1. Mo₃TaHfY₂₃O₄₈ in P1, no. 1: hybrid DFT (HSE06) theoretical band gap 3.57 eV